{"compound": "trigonal Ti5S2Se6Te2", "space_group": "P3m1, no. 156", "method": "DFT (LDA)", "volume of the conventional unit cell (15 atoms) [Å³]": 311.0, "volume per atom [Å³]": 20.73}
{"compound": "rhombohedral SnP3", "space_group": "R-3m, no. 166", "method": "WC", "volume of the conventional unit cell (hexagonal axes, 24 atoms) [Å³]": 491.0}
{"compound": "cubic Ga4As3P", "space_group": "P-43m, no. 215", "method": "RPBE+D3", "volume of the conventional unit cell [Å³]": 183.7, "number of atoms in the cell": 8, "volume per atom [Å³]": 22.96}
{"compound": "Mg3As2", "space_group": "Pn-3m", "method": "MACE-MPA-0 (machine-learned potential)", "volume of the conventional unit cell (10 atoms) [Å³]": 244.5}
{"compound": "tetragonal TiRuNiIr", "space_group": "P4mm, no. 99", "method": "PET-OMat-S (machine-learned potential)", "volume of the conventional unit cell (Z = 1) [Å³]": 55.26}
{"compound": "orthorhombic NbSn2", "space_group": "Fddd, no. 70", "method": "DFT (PBEsol)", "volume of the conventional unit cell [Å³]": 1051, "number of atoms in the cell": 48}
{"compound": "monoclinic Pt2GaGe", "space_group": "P21/m, no. 11", "method": "DFT (r2SCAN)", "volume of the conventional unit cell [Å³]": 129.5, "number of formula units Z": 2, "volume per atom [Å³]": 16.19}
{"compound": "trigonal VCo2NiSi5", "space_group": "P3m1, no. 156", "method": "DFT (PBEsol)", "volume of the conventional unit cell (9 atoms) [Å³]": 115.1}
{"compound": "HfPbO4", "space_group": "I41md", "method": "r2SCAN+rVV10", "volume of the conventional unit cell (Z = 4) [Å³]": 316.5}
{"compound": "tetragonal CeMnSbO", "space_group": "P4/nmm, no. 129", "method": "DFT (r2SCAN)", "volume of the conventional unit cell [Å³]": 168.5, "number of atoms in the cell": 8}
{"compound": "orthorhombic Cd3Sn2SeTe4", "space_group": "Imm2, no. 44", "method": "DFT (r2SCAN)", "volume of the conventional unit cell [Å³]": 573.4, "number of formula units Z": 2}
{"compound": "monoclinic PtTiF7", "space_group": "C2/c, no. 15", "method": "r2SCAN+rVV10", "volume of the conventional unit cell [Å³]": 972.0, "number of atoms in the cell": 72}
{"compound": "rhombohedral Li4BaP2", "space_group": "R-3m, no. 166", "method": "PET-OMAD-S (machine-learned potential)", "volume of the conventional unit cell (hexagonal axes) [Å³]": 391.6, "number of atoms in the cell": 21}
{"compound": "orthorhombic La2MgIn3", "space_group": "Fmmm, no. 69", "method": "DFT (r2SCAN)", "volume of the conventional unit cell [Å³]": 1360, "number of formula units Z": 8, "volume per atom [Å³]": 28.34}
{"compound": "orthorhombic Zr3CuP", "space_group": "Cmcm, no. 63", "method": "DFT (r2SCAN)", "volume of the conventional unit cell (20 atoms) [Å³]": 393.3}
{"compound": "tetragonal Fe7IrMnNi5", "space_group": "P4mm, no. 99", "method": "MACE-MPA-0 (machine-learned potential)", "volume of the conventional unit cell (Z = 1) [Å³]": 163.3, "volume per atom [Å³]": 11.67}